Calculated properties

1. Dy2Pd2In (P4/mbm, tetragonal): r2SCAN Drude plasma frequency calculated with r2SCAN 3.77 eV, r2SCAN square-wire resistivity ρ (w = 8 nm, T = 300 K) 37.0 μΩ cm, phonon-limited resistivity at 77 K from the Ziman formula (r2SCAN) 7.26 μΩ cm, r2SCAN Drude scattering time τ at 300 K 10.1 fs, r2SCAN relative temperature coefficient of the electron-phonon resistivity, d(ln ρ)/dT, at 300 K 0.343 % per K, ρ_max/ρ_min over crystal directions 1.30
2. Hf3Al7Si2 (I-4m2, tetragonal), spin-orbit: if heavy: the bands' velocities (r2SCAN, with PBEsol's spin-orbit correction) Drude plasma frequency calculated with r2SCAN 3.02 eV